Reported measurements

## Ca5(PO4)3Cl (chlorapatite, hexagonal, P63/m, Z = 2)
Lab-measured results
unit cell volume: 544.8 Å³, or 12.97 Å³ per atom